Computed values

Mg3Hg3Zn2Se8 [Cmm2] by LDA => unit cell volume (32 atoms) 823.0 Å³
HfSe₄Zr [C2/m] by PBE+D3(BJ) => unit cell volume (12 atoms) 291.4 Å³
RhRu₃ [P-6m2] by PBE => volume of the conventional unit cell 55.54 Å³, number of atoms in the cell 4
Ge₂IrMn₂Sc₃Sn [Amm2] by PET-OMat-S (machine-learned potential) => volume of the unit cell (18 atoms) 319.5 Å³